DFT results

* Nb₃Cs₄Si₄O₁₇ in C2/m: r2SCAN number of electrons in occupied 5p states per Cs atom 5.9, DOS-weighted average of E − E_VBM over occupied Cs 5p states -9.70 eV, number of electrons in occupied 4d states per Nb atom 2.6, DOS-weighted average of E − E_VBM over occupied Nb 4d states -6.58 eV, number of electrons in occupied 3p states per Si atom 0.9, DOS-weighted average of E − E_VBM over occupied Si 3p states -7.90 eV
* ZnSrAsF in P4/nmm, Al_Zn center: r2SCAN with HSE06 band edges (remark: further charges may be stable) donor level (0/+) above Ev 1.49 eV, donor level (0/+) below Ec 0.01 eV
* non-crystalline Si₂₉.₆Zn₅.₆O₆₄.₈: r2SCAN (remark: a learned potential made the glass) ε(0) 4.523
* Au₂Cu₂SnBi intermetallic in Cmcm: MS0 density of states within about 0.4 eV of the Fermi energy 0.342 states/eV per atom
* film of Cu₃Au(111) on calcite-type MgCO₃(101̄4): r2SCAN+rVV10 with HSE06 band edges Schottky barrier Φn 3.11 eV
* ZnInF5 in C2/c: r2SCAN (remark: without LO-TO splitting) maximum zone-center phonon frequency (no LO-TO splitting) 596 cm^-1
* Ca2Pd3As in R-3m: HSE06 B0 89 GPa
* zinc beryllium telluride ZnBeTe₂ in Cm: r2SCAN+rVV10 elastic tensor component C44 30.7 GPa, elastic tensor component C55 37.4 GPa, elastic tensor component C66 27.3 GPa, elastic tensor component C15 11.8 GPa, elastic tensor component C25 -4.7 GPa, elastic tensor component C35 -3.5 GPa
* Ca2PN3 in Cmce, (010) surface, ending in Ca over N: r2SCAN surface formation energy 0.89 J m-2
* CuInAu₂Sn₂ intermetallic in R3m: PBEsol (remark: without LO-TO splitting) maximum zone-center phonon frequency (no LO-TO splitting) 168 cm^-1
* manganese titanium telluride Mn₂TiTe₆ in C2/m: r2SCAN+rVV10 Mn RMS displacement per axis at 0 K 0.047 Å, Ti RMS displacement per axis at 0 K 0.056 Å, Te RMS displacement per axis at 0 K 0.042 Å
* dysprosium copper tin selenide Dy₃CuSnSe₇ in P6₃: r2SCAN shifted to the HSE06 gap (remark: 4f levels left out) calculated optical absorption onset relative to Eg 0.27 eV, optical absorption edge at 10 μm⁻¹ (direct transitions only) 2.72 eV, α_dir(589 nm) 0.39 per μm, ideal PCE at 0.5 μm absorber thickness (direct transitions only) 16.8 %
* AuTcP₂O₈ in P1̄: r2SCAN opposite-spin valence band edge below the VBM 0.21 eV, E_CBM(opposite spin) − E_CBM 0.94 eV
* calcium silver silicide CaAg₂Si₂ in I4/mmm, neutral Oᵢ center, 25-atom host supercell, chemical potentials taken from the elemental phases: AM05 (remark: doubtful: it includes the strain energy of another functional's geometry) formation enthalpy -2.14 eV
* Sn(CH₃)₂(SCN)₂ in Pmmn: r2SCAN+rVV10 principal component of the electric field gradient at the tin site -49.4 ×10²¹ V/m², Sn-site field-gradient asymmetry parameter 0.36, principal component of the electric field gradient at the nitrogen site 0.97 ×10²¹ V/m², N-site field-gradient asymmetry parameter 0.41, size of the N NMR quadrupolar coupling CQ 0.477 MHz, highest zero-field quadrupole resonance frequency of the N nuclei 0.406 MHz
* magnesium rhodium iridium boride Mg₂RhIr₅B₂ in P4/mbm: r2SCAN principal component of the electric field gradient at the boron site 0.45 ×10²¹ V/m², size of the B NMR quadrupolar coupling CQ 0.443 MHz, highest zero-field quadrupole resonance frequency of the B nuclei 0.225 MHz